DFT results

TaV₂Si₆ (C222); PBEsol+DMFT; electronic specific-heat coefficient γ 14.598 mJ/(mol K²)
Mg4Cu2S5O (C2/m); PBEsol+DMFT; electronic specific-heat coefficient γ 0.61 mJ/(mol K²)
Ni₅SiAs (P4/mmm), +0.5% uniaxial strain along [001]; PBEsol+DMFT; electronic specific-heat coefficient γ 11.683 mJ/(mol K²)
TiIrCuAl₆ (P4mm); PBEsol+DMFT; electronic specific-heat coefficient γ 8.658 mJ/(mol K²)
Ni7Ge (Fm-3m); PBEsol+DMFT; electronic specific-heat coefficient γ 79.664 mJ/(mol K²)
Ba₂RuZnO₆ (Fm-3m), +2% uniaxial strain along [111], other dimensions held; PBEsol+DMFT (remark: not the ground state); electronic specific-heat coefficient γ 49.34 mJ/(mol K²)
Hf₂TaNbMn₄ (P4/mmm), 1 + 1 superlattice; PBEsol+DMFT; electronic specific-heat coefficient γ 23.496 mJ/(mol K²)
Co₃Pt (P4/mmm); PBEsol+DMFT; electronic specific-heat coefficient γ 71.44 mJ/(mol K²)
Hf₃TiN₄ (Pmm2); PBEsol+DMFT; electronic specific-heat coefficient γ 5.288 mJ/(mol K²)
CrB₃ (R-3m); PBEsol+DMFT; electronic specific-heat coefficient γ 0.368 mJ/(mol K²)
Pt₄PdNi₇ (P-1); PBEsol+DMFT; electronic specific-heat coefficient γ 118.21 mJ/(mol K²)
Sc₂CoIn (P4/mmm); PBEsol+DMFT; electronic specific-heat coefficient γ 11.404 mJ/(mol K²)
NbPt₃S₈ (P-3m1), +2.4% biaxial strain in the (0001) plane; PBEsol+DMFT; electronic specific-heat coefficient γ 8.98 mJ/(mol K²)
Ti2TaAl3 (Cmmm); PBEsol+DMFT; electronic specific-heat coefficient γ 10.314 mJ/(mol K²)
Sc₃CoAl₃Ge₂ (P-62m); PBEsol+DMFT; electronic specific-heat coefficient γ 7.524 mJ/(mol K²)
Ti₂NbFe (Cmmm); PBEsol+DMFT; electronic specific-heat coefficient γ 9.464 mJ/(mol K²)
Ti₆IrCo (I4/mmm); PBEsol+DMFT; electronic specific-heat coefficient γ 36.032 mJ/(mol K²)
ScCo₃B (Pm-3m); PBEsol+DMFT; electronic specific-heat coefficient γ 21.320 mJ/(mol K²)
Sc₃HfCo₄ (Pmmm), +1.5% biaxial strain in the (001) plane; PBEsol+DMFT; electronic specific-heat coefficient γ 22.760 mJ/(mol K²)
Co₂CuAg₃Al₄ (Amm2); PBEsol+DMFT; electronic specific-heat coefficient γ 168.5 mJ/(mol K²)
TiTa₃SSe₇ (Pm); PBEsol+DMFT; electronic specific-heat coefficient γ 26.48 mJ/(mol K²)
VPd₃ (Pm-3m), +3% uniaxial strain along [001]; PBEsol+DMFT; electronic specific-heat coefficient γ 74.88 mJ/(mol K²)
CoAl (Pmmn); PBEsol+DMFT; electronic specific-heat coefficient γ 6.552 mJ/(mol K²)
Co₆ZnGaPb₄ (P6/mmm); PBEsol+DMFT; electronic specific-heat coefficient γ 85.21 mJ/(mol K²)